With HSE06, we obtain for an iron-for-yttrium substitution in YBiO3 (space group Pnma, #62) a (2+/0) CTL above the VBM of 0.14 eV, a (2+/0) CTL below the CBM of 3.80 eV, a (0/-) CTL above the VBM of 1.69 eV and a (0/-) CTL below the CBM of 2.25 eV. Calculations on a lithium-for-strontium substitution in Sr6YRh(BO3)6 (space group R-3, #148) with r2SCAN with HSE06 band edges (remark: further charges may be stable) yield a (0/-) CTL above the VBM of 1.42 eV and a (0/-) CTL below the CBM of 2.98 eV. Calculations on As on Te's site in InGa2Te3 (space group C2/m) (site 4i at 0.16 0 0.69) with r2SCAN+rVV10 with HSE06 band edges yield a (0/-) CTL above the VBM of 0.09 eV and a (0/-) CTL below the CBM of 1.53 eV. With DD-RSH-CAM, we obtain for a vacancy on the oxygen sublattice in orthorhombic antiperovskite Ca3SiO (space group Pnma, #62) (remark: further charges may be stable) a (+/0) CTL above the VBM of 0.04 eV and a (+/0) CTL below the CBM of 0.50 eV.